First-principles data

| formula | symmetry | system | experiment | theory | remark | result |
|---|---|---|---|---|---|---|
| ordered Hf0.5Ti0.5Se2 | Imma, No. 74 | neutral F at an interstitial site (F(i)), 24-atom supercell, referenced to the pure elements | - | r2SCAN+rVV10 | doubtful: it includes the strain energy of another functional's geometry | ΔE_f -0.4 eV |
| Cd2Si2AsP3 | C2 | - | - | r2SCAN meta-GGA | - | maximum longitudinal piezoelectric stress coefficient 0.14 C/m2; highest longitudinal piezoelectric charge constant d 1.2 pC/N; maximum piezoelectric strain constant in shear 3.2 pC/N; hydrostatic piezoelectric strain coefficient (magnitude) 0.1 pC/N; max. longitudinal piezo voltage constant g 11.1 mV m/N; largest electromechanical coupling k_t² 0.1 % |
| CsRhSe2 | R3m, No. 160 | - | - | MACE-MPA-0 (machine-learned potential) | without LO-TO splitting | highest-frequency Γ mode without LO–TO splitting 204 cm-1 |
| TiNi4 | I4/m, No. 87 | - | - | optB88-vdW | - | mean density of states in a window of roughly ±0.4 eV centred on E_F 1.221 states/eV per atom |
| Nb2VFe | P4/mmm | - | - | r2SCAN meta-GGA | - | real part of the dielectric function at 633 nm -4.7; imaginary part of the dielectric function at 633 nm 31 |
| ZnBeSe2 | I-42d, No. 122 | - | - | HSE06 hybrid DFT | - | calculated band gap 3.6 eV |
| Mo (110) on α-cristobalite-type SiO2 (001) | - | - | Mo on SiO2 (amorphous): Schottky barrier for electrons 3.4 eV (film, 300 K, photoelectric threshold, metal into oxide, internal photoemission) | r2SCAN+rVV10 with HSE06 band edges | - | n-type Schottky barrier 2.94 eV |
| Ti2Mo2CN3 | Imm2 | - | - | r2SCAN meta-GGA | - | mean density of states in a window of roughly ±0.2 eV centred on E_F 0.556 states/eV per atom |